DFT results

[the RPA on formation and cohesion (on r2SCAN's orbitals)] Sc2GeS in #166: RPA cohesive energy = 5.06 eV atom⁻¹, random-phase-approximation (RPA) formation energy = -1.44 eV atom⁻¹
[the RPA on formation and cohesion (on r2SCAN's orbitals)] Al2Si2O7 in #15: RPA cohesive energy = 6.17 eV atom⁻¹, random-phase-approximation (RPA) formation energy = -3.21 eV atom⁻¹; vs measured: Al2Si2O7 (metakaolinite): formation enthalpy = -3341 kJ/mol (298 K)